Computed values

LaH2(111) [Fm-3m]/KErS2(0001) [R-3m] by r²SCAN+rVV10 (remark: this method failed a lab check: work of separation) -> work per unit area to separate the interface into two free surfaces 0.24 J m-2
MgZnSe2 (P3m1), electrons by HSE06+SOC -> max. power factor/τ (T = 300 K) 1.7 ×10¹⁰ W/(m K² s), max. power factor/τ (T = 600 K) 4.5 ×10¹⁰ W/(m K² s), max. power factor/τ (T = 900 K) 8.1 ×10¹⁰ W/(m K² s)